Simulation summary

Calculations on C₁₈H₁₇IO₃ (P2₁, monoclinic) with r²SCAN+rVV10 yield a volume of the unit cell of 765.2 Å³, a number of atoms in the cell of 78 and a volume per atom of 9.810 Å³. Calculations on Tl₂PoBr₆ (P2₁/c, monoclinic) with r²SCAN+rVV10 yield a volume of the unit cell of 604.8 Å³ and a number of formula units Z of 2. Calculations on BiAuSCl₂ (Cmcm, orthorhombic) with r²SCAN+rVV10 yield a volume of the unit cell (Z = 4) of 478.6 Å³. With r²SCAN+D3(BJ), we obtain for H₃S₂ (P1, triclinic) a volume of the unit cell of 143.5 Å³ and a number of atoms in the cell of 10. With AM05, we obtain for PdFeCo₃Ni₃ (P4mm, tetragonal) a volume of the unit cell (Z = 1) of 88.22 Å³. Calculations on Sr₃IrO₆ (C2/m, monoclinic) with MACE-MPA-0 (machine-learned potential) yield a volume of the unit cell of 305.2 Å³ and a number of atoms in the cell of 20. Calculations on ordered Sc₄.₅Al₁.₅N (P3̄m1, trigonal) with PBEsol yield a volume of the unit cell of 252.1 Å³ and a number of atoms in the cell of 14. Calculations on InGa₃As₂Sb₂ (Cmm2, orthorhombic) with SevenNet-0 (machine-learned potential) yield a volume of the unit cell of 452.7 Å³ and a number of formula units Z of 2.